[DFT (r2SCAN)] Be4FePb (F-43m): theoretical bandgap energy = 0.00 eV
[DFT (r2SCAN)] Ti2HfSe6 (P-31m): theoretical bandgap energy = 0.00 eV
[hybrid DFT (HSE06)] IrCdCl6 (C2): theoretical bandgap energy = 0.65 eV
[HSE06+D3(BJ)] Ni2VTe6 (C2/m), at 6 GPa: theoretical bandgap energy = 0.00 eV
[DD-RSH-CAM with spin-orbit coupling] MoRbSbO6 (Ima2): theoretical bandgap energy = 5.39 eV
[hybrid DFT (HSE06)] EuOF (P4/nmm): theoretical bandgap energy = 3.04 eV
[WC] CrHfPt6 (P4/mmm): theoretical bandgap energy = 0.00 eV
[hybrid DFT (HSE06)] GaInHf2 (P4/mmm): theoretical bandgap energy = 0.00 eV
[hybrid DFT (HSE06)] TlNaCl4 (I4_1/a): theoretical bandgap energy = 3.34 eV
[HSE12s] Al2W5C3 (R-3m): theoretical bandgap energy = 0.00 eV
[DFT (r2SCAN)] Sr2NiSn8 (P4/mmm): theoretical bandgap energy = 0.00 eV
[DFT (r2SCAN)] CV2 (Pbcn), +1% uniaxial strain along [100]: theoretical bandgap energy = 0.00 eV; vs experimental value: unstrained VC0.5 (alloy, orthorhombic, Pbcn): band gap 0 eV (a metal, no gap)
[hybrid DFT (HSE06)] EuLa2B2N4 (Immm): theoretical bandgap energy = 0.00 eV
[hybrid DFT (HSE06)] Rb3Ho(AsO4)2 (P-3m1) (remark: 4f levels left out): theoretical bandgap energy = 5.72 eV
[DFT (r2SCAN)] In5Pt2Y (Immm): theoretical bandgap energy = 0.00 eV
[DFT (r2SCAN)] AuRhGe2 (R-3m): theoretical bandgap energy = 0.00 eV
[hybrid DFT (HSE06)] Cs2LaPrS4 (P2/m) (remark: 4f levels left out): theoretical bandgap energy = 3.15 eV
[GAM] MoZrSi (Pnma), +2% biaxial strain in the (100) plane, other dimensions held: theoretical bandgap energy = 0.00 eV
[DFT (r2SCAN)] Zn16AuSc2 (R3m): theoretical bandgap energy = 0.00 eV
[HSE12s] W2InLuO8 (P-3m1), on the lattice of ScInW2O8: theoretical bandgap energy = 4.80 eV
[hybrid DFT (HSE06)] YxSc1−xVO4 (x = 0.1) (I4_1/a), substitutionally disordered alloy: theoretical bandgap energy = 3.99 eV
[hybrid DFT (HSE06)] In8Al (I4/mmm), (100) surface, 10.1 Å film: theoretical bandgap energy = 0.00 eV
[hybrid DFT (HSE06)] FeMn3Sr6O14 (Amm2): theoretical bandgap energy = 0.00 eV
[hybrid DFT (HSE06)] CuAg2PS4 (C2): theoretical bandgap energy = 2.41 eV